First-principles data

At the rev-vdW-DF2 level, Ti3WTe8 [#44] shows a cell volume of 640.6 Å³ and a number of atoms in the cell of 24.

According to r2SCAN meta-GGA, CeMn7Pt24 [Pm-3m] has a cell volume (Z = 1) of 490.6 Å³.

At the r2SCAN meta-GGA level, NiFeB2 [#38] shows a cell volume of 63.68 Å³ and a number of formula units Z of 2.

According to r2SCAN meta-GGA, Ta4N [#113] has a cell volume (10 atoms) of 155.6 Å³.

According to r2SCAN meta-GGA, PdBaO3 [#12] has a cell volume of 298.7 Å³ and a number of formula units Z of 4.

At the DFT (PBEsol) level, Sn3Au [#221] shows a cell volume of 94.67 Å³ and a number of formula units Z of 1.

According to PBE+D2, WZ aluminum arsenide has a cell volume (Z = 2) of 90.03 Å³.

According to SOGGA, Au3Ag5Hf2 [#38] has a cell volume of 347.2 Å³, a number of atoms in the cell of 20 and a volume per atom of 17.36 Å³.

According to r2SCAN meta-GGA, TlNb8 [#139] has a cell volume of 334.4 Å³ and a number of atoms in the cell of 18.

At the DFT (PBEsol) level, HZO (HfZrO4) [#59] shows a cell volume (12 atoms) of 132.2 Å³.

At the r2SCAN meta-GGA level, CuNi [#62] shows a cell volume of 174.7 Å³, a number of atoms in the cell of 16 and a volume per atom of 10.92 Å³.

According to MACE-MPA-0 (machine-learned potential), TaSbO5 [#38] has a cell volume (14 atoms) of 199.3 Å³ and a volume per atom of 14.24 Å³.